{"formula": "CuMnPo2", "sg": "P4/nmm, no. 129", "xc": "r2SCAN with spin-orbit coupling in second variation", "orbital moment of the most magnetic atom in r2SCAN [μB]": 0.107}